Calculated properties

Task: estimate the r²SCAN result for Y2AuGe in Amm2.
Answer: surface energy of the lowest termination of the easiest face 1.18 J/m²